Computed values

Compound & Symmetry & System & Method & Remark & Result \\
\hline
Im-3m Nb(110) on Cmc21 Si2N2O(110) & - & - & r2SCAN+rVV10 & - & minimum interfacial distance 2.16 Å; interface dipole 0.25 eV \\
AgZnVO4 & I-4 & Zn on V's site & r2SCAN with HSE06 band edges & further charges may be stable & emission linewidth at 300 K for electron capture by the 0 charge state 0.41 eV \\
ZrCoZn11 & C2/m, No. 12 & - & DFT-r2SCAN & - & Vzz at the Zr nucleus -4.17 ×10²¹ V/m²; ηQ(Zr) 0.04; Zr quadrupolar coupling constant CQ (absolute value) 17.7 MHz; max. NQR freq. (Zr) 5.32 MHz; Vzz at the Co nucleus 3.33 ×10²¹ V/m²; ηQ(Co) 0.39 \\
Ti2Ta2C3 & C2/m, No. 12 & - & DFT-r2SCAN & metallic, and in good metals electrons carry most of the heat & bulk-to-shear modulus ratio 1.57; longitudinal elastic wave velocity (vl) 6.66 km s⁻¹; transverse wave speed cT 3.91 km s⁻¹; average acoustic velocity 4.33 km s⁻¹; Debye temperature θD 562 K; minimum lattice thermal conductivity κ_min 1.5 W m⁻¹ K⁻¹ \\